Simulation summary

* As (R-3m): r²SCAN+rVV10 E_vac − E_CBM (monolayer) 3.75 eV, monolayer thickness between outermost atomic centers 1.37 Å, monolayer strain on release from the crystal -5.4 %, interlayer spacing in the crystal 3.58 Å, d_min (interlayer, atom to atom) 3.17 Å